{"formula": "Y2Ti3Sn4", "sg": "Pnma", "xc": "DFT-r2SCAN", "ΔEf [eV atom⁻¹]": -0.63}